Computed values

r2SCAN+rVV10 gives I4/m Ti5Te4(110) on Cmc21 Zn2PN3(100) a shortest distance across the interface of 2.10 Å and an interface dipole barrier of 0.01 eV.

r2SCAN+rVV10 gives Ni3S2(10-11) deposited on CaCN2(01-12) a shortest distance across the interface of 1.98 Å and an interface dipole barrier of 1.13 eV.

r2SCAN+rVV10 gives Cu(110) deposited on Ge2ON2(110) a shortest distance across the interface of 1.89 Å and an interface dipole barrier of -1.01 eV.

r2SCAN+rVV10 predicts that I4/mmm TaNi2(110) on R-3m RbYS2(10-14) has a shortest distance across the interface of 2.28 Å and an interface dipole barrier of 2.20 eV.